Computed values

Crystal, Symmetry, System, Method, Remark, Result, observed
RhTi, "Cmmm, #65", -, r²SCAN, -, real part of the dielectric function at 633 nm 0.93; imaginary permittivity ε″ at 633 nm 25, -
F, R-3m, at 1.5 GPa, r2SCAN+D3(BJ), doubtful, a 2.918 angstrom; cell parameter along the c axis 10.25 angstrom; ρ 2.504 g cm⁻³; avg. NN distance rNN 1.399 angstrom; minimum distance from F to its nearest neighbors 1.399 angstrom; longest F bond length in the first coordination shell 1.399 angstrom, F2 (solid) at ambient pressure: density = 1.9 g/cm³
half-Heusler MnPtSn, F-43m, -, r²SCAN, -, net magnetization 0.77 T; abs(P(EF)) 26 %; energy of the lowest non-ferromagnetic order relative to the ferromagnetic state 8 meV per magnetic atom, saturation moment per atom = 1.17 μB (ground state)
Ga₂La₈Sb, "C2/m, #12", -, r²SCAN, -, La 5d PDOS at EF (states/eV/La atom) 0.97; La 4f PDOS at EF (states/eV/La atom) 0.13; Ga 4s PDOS at EF (states/eV/Ga atom) 0.035; Ga 4p PDOS at EF (states/eV/Ga atom) 0.31; Sb 5s PDOS at EF (states/eV/Sb atom) 0.037; Sb 5p PDOS at EF (states/eV/Sb atom) 0.16, -
Pb5Bi2Se2S6, P-3m1, -, r2SCAN+rVV10, -, exfoliation energy 18.6 meV/Å^2; E_exfoliation 19 meV/atom; monolayer ionization energy 5.71 eV; monolayer electron affinity χ 4.97 eV, -
Al₅IrRhLa, "Imm2, #44", -, r²SCAN, -, volume per atom 18.4 Å³/atom, -
InCuPtRh, "F4̄3m, #216", -, r²SCAN, -, N(EF) 0.25 per eV per atom, -
Ba6Zn5Ga, Cmmm, -, r²SCAN, -, real part of the dielectric function at 633 nm -6.1; imaginary permittivity ε″ at 633 nm 14, -
Ir3S8, R-3, -, r²SCAN, -, per-axis rms displacement of Ir atoms from equilibrium at 0 K 0.026 angstrom; per-axis rms displacement of S atoms from equilibrium at 0 K 0.044 angstrom, -
In₂IrY, "Cmcm, #63", -, r²SCAN, -, 450 nm reflectance 51 %; 550 nm reflectance 51 %; 633 nm reflectance 51 %; 650 nm reflectance 51 %, -
YMgNO, "P4/mmm, #123", -, r²SCAN, -, formation enthalpy -2.35 eV per atom, -
RhCuCa₃O₆, "C2/c, #15", "neutral O self-interstitial, calculated in a cell of 44 atoms", PBEsol, -, largest host-atom relaxation distance 0.426 angstrom, -
Y5Sc, P-62m, -, r²SCAN, -, CIE 1976 lightness 78; colour parameter a* 1; CIELAB b* -1; chroma in the CIE L*a*b* colour space 2, -
SrZnSe₂O₈, "R3̄, #148", -, r²SCAN, -, static εr 11.7, -
Ba3Ga3NbSi2O14, P321, -, r²SCAN, -, centroid of the Ba-projected phonon DOS 104 cm⁻¹; centroid of the Ga-projected phonon DOS 247 cm⁻¹; centroid of the Nb-projected phonon DOS 244 cm⁻¹; centroid of the Si-projected phonon DOS 586 cm⁻¹; centroid of the O-projected phonon DOS 456 cm⁻¹, -
ordered Mg₀.₂₅Hg₀.₅Zn₀.₂₅Te, "Pmm2, #25", -3% [001] uniaxial strain, PBEsol, -, CBM effective mass 0.04 m_0, -